crystal  theory  remark  result
a-Zr0.8Ta0.2O2.1 deposited on 4H-SiC  r2SCAN with hybrid band edges  a learned potential made the glass  hole tunneling barrier 2.158 eV
a-HfO2 with an OsSr overlayer  r2SCAN with HSE06 band edges  a learned potential made the glass; doubtful  Schottky barrier height for holes 4.506 eV
a-Ti0.8Ta0.2O2.1 deposited on 4H-SiC  r2SCAN with hybrid band edges  a learned potential made the glass  hole tunneling barrier 1.935 eV
amorphous Ti0.8Hf0.2O1.22N0.52 on GaN  r2SCAN with hybrid band edges  a learned potential made the glass  hole tunneling barrier 0.033 eV